Calculated properties

Compound	Symmetry	Theory	Remark	Total spin moment [μB/formula unit]
InSn2Te3	P-3m1	DFT-r2SCAN	-	0.00
Mn$_{2}$Co$_{2}$PdNi$_{3}$	No. 25	LDA (VWN)	another spin order may be lower	8.67